Simulation summary

r²SCAN gives KLiBa$_7$Al$_{12}$O$_{24}$Te (R3m) an energy above competing phases of 27 meV/atom.
r²SCAN predicts that CeNi$_2$Sn$_2$ (I4/mmm) has a colour CIELAB (L*) of 67 and a colour CIELAB (a*) of 5.
r²SCAN predicts that Zr$_3$Ni$_4$Si$_4$ (Immm) has a nearest neighbours (Ni–Si) of 2.34 Å, a nearest neighbours (Zr–Si) of 2.71 Å and a nearest neighbours (Zr–Ni) of 2.79 Å.
r²SCAN predicts that ScZr$_3$Ni$_2$ (Pmc2$_1$) has an elastic constant (C11) of 155 GPa, an elastic constant (C12) of 76.1 GPa, an elastic constant (C13) of 78.0 GPa, an elastic constant (C22) of 149 GPa, an elastic constant (C23) of 72.6 GPa and an elastic constant (C33) of 160 GPa.
HSE gives LiTlTcBr$_6$ (P-31c) a calculated band gap of 2.0 eV.
r²SCAN gives Mg$_2$Ni$_3$Rh (P6$_3$/mmc) an interband ε2 (0.5 eV) of 79, an interband ε2 (0.75 eV) of 69, an interband ε2 (1 eV) of 47, an interband ε2 (1.25 eV) of 35, an interband ε2 (1.5 eV) of 25 and an interband ε2 (2 eV) of 22.
r²SCAN gives MgNi (Pm-3m) a share of the positive part of the expansion at 300 K that modes with a negative Grüneisen parameter cancel, by r2SCAN of 0.00 %, a mean linear thermal expansion at 300 K in the full quasi-harmonic approximation by r2SCAN of 16.2 10⁻⁶/K and an estimated high-temperature thermal pressure coefficient by r2SCAN of 4.54 MPa/K.
r2SCAN+U predicts that Li4MnVW2O12 (P1) has an electron mass (at 20° from [110]) of 0.55 m_e and an electron mass (at 23° from [1−10]) of 0.65 m_e.
HSEsol gives SrPtZnAl$_2$ (I4mm) a calculated band gap of 0.0 eV.
r2SCAN+rVV10 predicts that Pm-3m ThTe(110) on C2/c V2Se9(110) (remark: this method failed a lab check: work of separation) has a work of separation of 1.98 J/m².
r²SCAN predicts that BaCu$_2$S$_2$ (I4$_1$/amd) has an elastic constant (C11) of 72.3 GPa, an elastic constant (C12) of 13.2 GPa, an elastic constant (C13) of 29.8 GPa, an elastic constant (C33) of 95.8 GPa, an elastic constant (C44) of 7.1 GPa and an elastic constant (C66) of 6.4 GPa.
r2SCAN with HSE06 band edges gives a $\mathrm{O_{i}}$ center in Ca$_2$B$_6$O$_{11}$ (P2$_1$/c) (remark: further charges may be stable) a unpaired electrons (charge 0) of 0.00, a unpaired electrons (charge -1) of 1 and a unpaired electrons (charge -2) of 0.00.
r2SCAN+rVV10 shifted to the HSE06 gap gives Fr2TlLaI6 (Fm-3m) a refractive index at long wavelengths of 1.95, an electronic permittivity of 3.81, a refractive index at 589 nm of 2.04, a Abbe number of 15, an onset of direct absorption at 1 per μm of 3.76 eV and a calculated onset above band gap of 0.12 eV.
r²SCAN predicts that Ni$_2$AlSi (Fm-3m) has a bulk modulus of 203 GPa.
r²SCAN gives CuInCr$_4$S$_8$ (R3m) a quadrupole coupling size (In) of 30.9 MHz and a highest NQR line (In) of 5.14 MHz.
r2SCAN+rVV10 gives Cs$_2$LiYBi$_2$ (Ibam) a hole mass (along a) of 0.50 m_e, a hole mass (along c) of 0.69 m_e and a hole mass (along b) of 9.5 m_e.